tetragonal KMgAs (P4/nmm)
functional: PET-OMat-S+D3(BJ) (machine-learned potential)
unit cell volume: 155.5 Å³
number of atoms in the cell: 6

trigonal BaPdSbO6 (P312)
functional: GGA-PBEsol
unit cell volume: 137.9 Å³
number of atoms in the cell: 9
volume per atom: 15.32 Å³

triclinic C22H30MgN4O12 (P-1)
functional: r²SCAN+rVV10
cell volume V (69 atoms): 613.4 Å³
volume per atom: 8.890 Å³

triclinic Mn12P23N (P1)
functional: r2SCAN meta-GGA
unit cell volume (Z = 1): 486.4 Å³

hexagonal LiSe (P6_3/mmc)
functional: PET-OMat-S (machine-learned potential)
unit cell volume (8 atoms): 155.9 Å³

Sr2Pt3Al5 (Ibam)
functional: r2SCAN meta-GGA
unit-cell volume: 791.6 Å³
number of formula units Z: 4
volume per atom: 19.79 Å³

tetragonal HgCdSe2 (P-4m2)
functional: HSE06+D3
unit cell volume: 111.8 Å³
number of formula units Z: 1

tetragonal Ba4In2Te2Se5 (P4/mbm)
functional: r²SCAN+rVV10
cell volume (Z = 2): 842.4 Å³